DFT results

| Formula | Symmetry | Theory | Volume of the unit cell (48 atoms) [Å³] | Volume per atom [Å³] |
|---|---|---|---|---|
| orthorhombic CaDy2Ta2WN6 | Pnma | r²SCAN | 591.8 | 12.33 |